Computed values

At the r2SCAN+rVV10 level, SnWS<sub>2</sub>Se<sub>2</sub> (space group P-6m2, hexagonal) shows a volume of the conventional unit cell of 127.5 Å³, a number of formula units Z of 1 and a volume per atom of 21.26 Å³.
According to r2SCAN, IrAlCoCu (space group P3m1, trigonal) has a volume of the conventional unit cell of 51.12 Å³ and a number of formula units Z of 1.
According to r2SCAN, Ca2YMg9 (space group R-3m) has a unit cell volume (hexagonal axes) of 953.6 Å³ and a number of formula units Z of 3.
According to SevenNet-0 (machine-learned potential), Mg<sub>2</sub>Zn<sub>3</sub>S<sub>5</sub> (space group I-4m2, tetragonal) has a volume of the conventional unit cell of 427.5 Å³, a number of formula units Z of 2 and a volume per atom of 21.38 Å³.